First-principles data

Br6 K1 Ti1 V1 (space group C2/c) | r2SCAN+U+rVV10 | V_zz at the K nucleus -0.83 ×10²¹ V/m² | EFG asymmetry parameter η at the K site 0.26 | magnitude of e²qQ/h at the K site 1.22 MHz | max. NQR freq. (K) 0.615 MHz | V_zz at the Ti nucleus 8.69 ×10²¹ V/m² | EFG asymmetry parameter η at the Ti site 0.23
Pt1 Zn1 Zr1 (space group P-62m) | rSCAN (remark: doubtful: it includes the strain energy of another functional's geometry) | ΔE_f -0.90 eV/atom
Gd4 O12 Zr3 (space group P1) | r2SCAN and HSE06 (remark: signs depend on the cell's orientation) | piezoelectric tensor component e21 0.13 C/m² | piezoelectric tensor component e22 0.45 C/m² | piezoelectric tensor component e23 0.83 C/m² | piezoelectric tensor component e24 -0.35 C/m² | piezoelectric tensor component e25 -0.28 C/m² | piezoelectric tensor component e26 -0.25 C/m²
Pb3 Se2 Sn2 Te3 (space group Imm2) | DFT-LDA (remark: doubtful: the gap is so narrow that the bands may be crossed or inverted) | theoretical band-gap energy 0.04 eV